First-principles data

PBEsol+DMFT gives RhCo in I41/amd a Sommerfeld parameter γ of 15.448 mJ/(mol K²).
r²SCAN predicts that Hf6InBi in Pm-3 has an E_above_hull of 68 meV/atom, a crystal binding energy relative to isolated atoms of 5.46 eV atom⁻¹, a total density of states (TDOS) at E_F of 1.00 per eV per atom, a band-structure Sommerfeld coefficient γ_band of 18.96 mJ/(mol K²), a D_calc of 13.16 g/cm³ and a formation energy with SOC of -0.088 eV atom⁻¹.